Computed values

compound & symmetry & theory & result \\
\hline
Ga1 N4 Ra1 Re1 & #82 & r2SCAN meta-GGA & net moment 0.00 μB/formula unit \\
In3 Na3 O8 Pt1 & #12 & r2SCAN meta-GGA & magnetic moment 0.00 μB/formula unit \\